DFT results

Calculations on RuCu4Al3 in P3m1 with r2SCAN yield a phonon-limited resistivity at 300 K of 36.0 μΩ cm.
Calculations on the HfTi2SiO8(100) surface in Cmm2 (d_slab = 9.6 Å) with HSE06 yield a surface electron affinity of 5.56 eV.
With r²SCAN with HSE06 band edges, we obtain for F on O's site in FrSc(SeO4)2 in P-3 (site 2d at 1/3 2/3 0.13, in equilibrium with the phases into which the crystal would decompose) a formation energy with Fermi level at valence band top (charge +1) of -1.49 eV, a formation energy with Fermi level at valence band top (charge 0) of 1.25 eV and a formation energy with Fermi level at valence band top (charge -1) of 4.37 eV.
Calculations on GeOSe in P21/c with r²SCAN+rVV10 yield a quadrupole coupling size (O) of 7.47 MHz, a highest NQR line (O) of 2.14 MHz, a field gradient Vzz (Se) of -43.9 ×10²¹ V/m² and a field gradient's asymmetry (Se) of 0.44.
Calculations on electrons in ZnSnAs2 in P-4m2 with HSE06+SOC yield a highest power factor over relaxation time (with a coefficient of at least 100 microvolt per K, 300 K) of 3.3 ×10¹⁰ W/(m K² s) and a highest power factor over relaxation time (with a coefficient of at least 100 microvolt per K, 900 K) of 22 ×10¹⁰ W/(m K² s).
With r2SCAN, we obtain for CaAuIn5 in P4/mmm a plasma frequency of 5.89 eV, a rms Fermi velocity of 9.19 ×10⁵ m/s, a resistivity times mean free path of 14.1 ×10⁻¹⁶ Ω m², a lowest plasma frequency of 5.24 eV, a highest plasma frequency of 6.18 eV and a resistivity times mean free path along best axis of 13.1 ×10⁻¹⁶ Ω m².
Calculations on La3IrBr3 in I4132 with r²SCAN+rVV10 yield a mean Bader basin volume (La) of 23.7 Å³, a mean Bader basin volume (Ir) of 35.1 Å³ and a mean Bader basin volume (Br) of 38.2 Å³.
Calculations on HfCuSi2 in P4/nmm (+2.4% biaxial (001) strain at constant perpendicular cell length) with HSE06 yield a lowest optical phonon at the zone centre (negative if imaginary) of 100.6 cm⁻¹.
Calculations on NdNiB5O10 in P21/c with r²SCAN+U yield an effective density of valence states at 300 K of 7e+20 per cm³, a distance to the next valence band of its spin of 0.00 eV and a distance to the valence top of the other spin of 0.15 eV.
Calculations on Hg2AsBr in I-42d with r²SCAN+rVV10 yield a formation energy of -0.16 eV per atom.
Calculations on NaUVO6 in P21/c with r2SCAN yield a calculated least direct gap of 2.35 eV and a calculated band gap with spin-orbit coupling of 2.03 eV.
Calculations on BaSr2MgSi2O8 in P-3m1 with r2SCAN yield an electron Frohlich coupling of 2.86, an electron polaron binding of 148 meV, an electron polaron mass of 0.77 m_e, a hole Frohlich coupling of 8.06 and a mean longitudinal polar phonon of 49 meV.